Calculated properties

According to r2SCAN+rVV10, a tetragonal MnIr(112)/cubic MgSe<sub>2</sub>(110) junction (remark: this method failed a lab check: work of separation) has a work of separation of 2.84 J m⁻².

At the r2SCAN+rVV10 level, a CrB-type NiB(010)/orthorhombic ZrGe<sub>2</sub>(010) junction shows a work of separation of 2.72 J m⁻², a smallest cross-interface atomic separation of 2.51 angstrom and a Φ(film) − Φ(substrate) of 1.43 eV.

At the r2SCAN+rVV10 level, a cubic BaTe(100)/cubic SrO(100) junction, fit 2 shows a work of separation of 0.387 J m⁻², a smallest cross-interface atomic separation of 2.59 angstrom and an interfacial dipole energy of 0.695 eV.

At the r2SCAN+rVV10 level, P63/mmc Be(0001) on I-42d ZnCN2(110), fit 2 (remark: this method failed a lab check: work of separation) shows a work of separation of 0.661 J m⁻².

According to r2SCAN+rVV10, a cubic La<sub>2</sub>Hf<sub>2</sub>O<sub>7</sub>(110)/post-perovskite CaPtO<sub>3</sub>(110) junction has a work of separation of 1.61 J m⁻², a smallest cross-interface atomic separation of 2.05 angstrom and an interfacial dipole energy of -0.48 eV.

At the r2SCAN+rVV10 level, Cmcm Pd3S(001) on P-3m1 Ge2Sb2Te5(0001) (remark: this method failed a lab check: work of separation) shows a work of separation of 1.20 J m⁻².

According to r2SCAN+rVV10, a rhombohedral Bi<sub>2</sub>Se<sub>3</sub>(0001)/cubic MgTe<sub>2</sub>(100) junction has a work of separation of 0.222 J m⁻², a smallest cross-interface atomic separation of 3.28 angstrom and an interfacial dipole energy of 0.0261 eV.

At the r2SCAN+rVV10 level, an orthorhombic HfSi(001)/hexagonal SrTa<sub>4</sub>O<sub>11</sub>(11-22) junction (remark: this method failed a lab check: work of separation) shows a work of separation of 1.47 J m⁻².